Calculated properties

* Sr3Al3N5 [#2], electrons in the conduction band: r2SCAN with spin–orbit coupling highest power factor over relaxation time (with a coefficient of at least 100 microvolt per K, 300 K) 2.4 ×10¹⁰ W/(m K² s)
* Zr2Ti5NbCo2 [#127]: DFT-r2SCAN unscreened plasma energy of free electrons 3.07 eV, least unscreened plasma energy over polarisations 1.91 eV, lowest plasmon 16.97 eV, plasmonic quality −ε1/ε2 at 633 nm 0.08, sunlight absorbed by an opaque piece 37 %, daylight through a 10 nm film 17 %
* InSb2Se4Br [#12]: r2SCAN+rVV10 shifted to the HSE06 gap refractive index at 589 nm (at 3° from c) 3.67, refractive index at 589 nm (nearly perpendicular to the bc plane) 4.65, refractive index at 589 nm (along b) 5.11
* BaNbO2N [#99]: DFT-r2SCAN static dielectric constant 36
* orthorhombic BaSiN2(010)/cubic SrO(100): r2SCAN+rVV10 work of separation 0.57 J/m², shortest distance across 2.77 Å, interface dipole -0.81 eV
* ZnBeGaPN4 [Pc]: DFT-HSE06 calculated band gap 5.2 eV
* SrCo2Si [#194]: DFT-r2SCAN absorption of a small sphere in water (400 to 700 nm) 20 μm²/μm³, absorption of a small sphere in water (700 to 1350 nm) 6.2 μm²/μm³
* Cs3NpO4(OH)2·3H2O [#15]: DFT-r2SCAN hole Frohlich coupling 19.7, mean longitudinal polar phonon 32 meV
* Ca2Rh3Si5 [C2/c]: DFT-r2SCAN states at the Fermi level 0.28 per eV per atom
* Sr6SnO8 [#225]: DFT-HSE06 volume 17 Å³/atom
* Sr2Pd6BiP [Pmmn]: DFT-r2SCAN mean Bader charge (Sr) 1.44 e, mean Bader charge (Pd) -0.44 e, mean Bader charge (Bi) -0.12 e, mean Bader charge (P) -0.11 e
* TiMnIrSn [#216], T = 600 K: DFT-r2SCAN median free path (heat carriers) 11 nm, median speed (heat carriers) 2.4 km/s, median lifetime (heat carriers) 4.0 ps